formula & symmetry & method & result \\
\hline
rhombohedral Nb$_{3}$V$_{3}$GaGe & R3 & PET-OMAD-S (machine-learned potential) & unit-cell volume (hexagonal axes, 24 atoms) 358.5 Å³ \\
cubic praseodymium(III) oxide & Ia$\bar{3}$ & r²SCAN & unit cell volume 1423 Å³; number of formula units Z 16; volume per atom 17.79 Å³ \\
tetragonal CaMgSn & P4/nmm & SCAN & unit cell volume 163.3 Å³; number of formula units Z 2 \\
orthorhombic Ba$_{3}$Au$_{3}$Ag$_{2}$ & Cmcm & r²SCAN & cell volume V (Z = 4) 963.4 Å³ \\
tetragonal YPt$_{3}$Ge & P4mm & r2SCAN-L & unit cell volume (5 atoms) 95.25 Å³ \\
tetragonal Sc$_{2}$ZrAlC & P4/mmm & r²SCAN & unit cell volume (5 atoms) 91.00 Å³ \\
trigonal Ti$_{2}$Mo$_{2}$Se$_{5}$Te$_{3}$ & P3m1 & vdW-DF3-opt1 & cell volume V 272.1 Å³; number of atoms in the cell 12 \\
cubic lithium cesium sulfate & F$\bar{4}$3m & r²SCAN & unit-cell volume 472.4 Å³; number of formula units Z 4 \\
hexagonal Mo$_{2}$Te$_{3}$ & P6$_{3}$/mcm & r2SCAN+rVV10 & volume of the unit cell (10 atoms) 250.4 Å³ \\
rhombohedral Sr$_{2}$Mg$_{2}$ON$_{2}$ & R$\bar{3}$m & r²SCAN & volume of the conventional unit cell (hexagonal axes) 317.9 Å³; number of formula units Z 3 \\
hexagonal K$_{6}$SbBi & P$\bar{6}$m2 & GGA-PBE & unit cell volume 362.9 Å³; number of formula units Z 1 \\
orthorhombic silver antimonate & Pnn2 & r²SCAN & unit cell volume 821.4 Å³; number of atoms in the cell 60 \\